DFT results

formula, symmetry, functional, result
Ta4NbGa3, I4/mmm, MACE-MPA-0 (machine-learned potential), volume of the conventional unit cell 271.0 Å³; number of atoms in the cell 16
orthorhombic Al4 As1 P1 Sb2, Pmm2, HSE, conventional cell volume 202.3 Å³; number of atoms in the cell 8; volume per atom 25.28 Å³
monoclinic F2 O1 Pu1, C2/c, r²SCAN+U, unit-cell volume 259.7 Å³; number of formula units Z 4; volume per atom 16.23 Å³
tetragonal Br8 Cl2 Pb5, P4/n, r²SCAN, volume of the unit cell 918.9 Å³; number of formula units Z 2
orthorhombic Li1 N3 Si2, Cmc2₁, PET-OMAD-S (machine-learned potential), unit cell volume (24 atoms) 233.9 Å³
orthorhombic intermetallic TaAu, Cmcm, PET-OMat-S (machine-learned potential), unit cell volume (8 atoms) 141.3 Å³
rhombohedral indium gallium nitride InGa₆N₇, R3m, PET-OMat-S (machine-learned potential), conventional cell volume (hexagonal axes) 518.7 Å³; number of atoms in the cell 42; volume per atom 12.35 Å³
hexagonal intermetallic TaCoRu, P6₃/mmc, r²SCAN+rVV10, unit cell volume 80.92 Å³; number of atoms in the cell 6
CaPb2Cl6, C2/m, r²SCAN+rVV10, unit cell volume (Z = 2) 521.4 Å³; volume per atom 28.97 Å³
Na4Ni2Si19, P4232, HSE, unit cell volume 892.0 Å³; number of atoms in the cell 50
tetragonal intermetallic WPt₄, I4/m, r²SCAN, volume of the unit cell (10 atoms) 152.7 Å³
indium(III) antimonide-I, -, r²SCAN+rVV10, volume of the unit cell 277.4 Å³; number of formula units Z 4; volume per atom 34.67 Å³
hcp Rb, P63/mmc, SevenNet-l3i5 (machine-learned potential), unit cell volume (2 atoms) 182.8 Å³; volume per atom 91.40 Å³
monoclinic Cr1 Li1 Ni1 O8 P2, Pc, r²SCAN+U, volume of the unit cell 268.6 Å³; number of atoms in the cell 26
trigonal intermetallic Cu₃In₂, P3̄m1, r²SCAN, volume of the conventional unit cell 83.09 Å³; number of formula units Z 1; volume per atom 16.62 Å³
scheelite-type KOsO₄, -, r²SCAN, volume of the conventional unit cell 407.3 Å³; number of atoms in the cell 24; volume per atom 16.97 Å³